- Re2RhPt8 (C2/m): BEEF-vdW net moment m per formula unit 0.00 Bohr magnetons
- tetragonal EuFe4Al8 (I4/mmm, no. 139): r²SCAN net moment m per formula unit 0.92 Bohr magnetons
- tetragonal CsLaMnO4 (P4/nmm, no. 129): PBE+U (remark: another spin order may be lower) net moment m per formula unit 3.00 Bohr magnetons
- trigonal BAsO3Se (P31, no. 144): r2SCAN+rVV10 net moment m per formula unit 0.00 Bohr magnetons
- tetragonal Ti3Cu2ZnAl6 (P4/mmm, no. 123): r2SCAN+rVV10 net moment m per formula unit 0.00 Bohr magnetons
- B1 CrN: r²SCAN (remark: not the ground state) net moment m per formula unit 2.93 Bohr magnetons
- monoclinic Y2ZnO4 (C2/m, no. 12): r2SCANh net moment m per formula unit 0.00 Bohr magnetons
- orthorhombic Ba5IrPb2 (Fmmm, no. 69): r²SCAN net moment m per formula unit 0.00 Bohr magnetons
- Mo2H3 (P-4m2): r²SCAN net moment m per formula unit 0.00 Bohr magnetons
- rhombohedral Fe2Pt (R32, no. 155): PBEsol (remark: another spin order may be lower) net moment m per formula unit 5.66 Bohr magnetons
- cubic double perovskite Sr2MnWO6 (Fm-3m, no. 225): PBEsol (remark: other calculations of this phase find no net moment) net moment m per formula unit 3.60 Bohr magnetons
- orthorhombic BaCa2PtAu3 (Imm2, no. 44): PBE net moment m per formula unit 0.00 Bohr magnetons
- Ca2Pd2In (P4/mbm): r²SCAN net moment m per formula unit 0.00 Bohr magnetons
- orthorhombic Sn3S (Pmm2, no. 25): r2SCAN+rVV10 net moment m per formula unit 0.00 Bohr magnetons
- monoclinic CsFeMnO4 (Cm, no. 8): PBE+U net moment m per formula unit 0.00 Bohr magnetons
- orthorhombic CoTeO4 (Pnc2, no. 30): r2SCAN+U+rVV10 net moment m per formula unit 0.00 Bohr magnetons
- monoclinic BeGe2Sb2 (C2/m, no. 12): r²SCAN net moment m per formula unit 0.00 Bohr magnetons
- Ba2Pd12Ge7 (P-6): r²SCAN net moment m per formula unit 0.00 Bohr magnetons
- tetragonal La2FeO4 (I4/mmm, no. 139): r2SCAN-L (remark: other calculations of this phase find no net moment) net moment m per formula unit 2.75 Bohr magnetons
- LiErO2 (I41/amd): HSE06 (remark: 4f moments left out) net moment m per formula unit 0.00 Bohr magnetons
- tetragonal Zr2CoNiGe2 (P-4m2, no. 115): BLYP (remark: another spin order may be lower) net moment m per formula unit 0.54 Bohr magnetons
- TiMo (Amm2): r²SCAN net moment m per formula unit 0.00 Bohr magnetons
- Mn2Fe3Al3 (Immm): r²SCAN net moment m per formula unit 0.00 Bohr magnetons
- orthorhombic NaAuGe (Pnma, no. 62): r²SCAN net moment m per formula unit 0.00 Bohr magnetons